Calculated properties

Compound  Symmetry  Theory  Volume of the conventional unit cell [Å³]  Number of atoms in the cell  Volume per atom [Å³]
silver gallium aluminum oxide Ag₂GaAlO₄  C2/m, monoclinic  PBEsol  173.6  16  10.85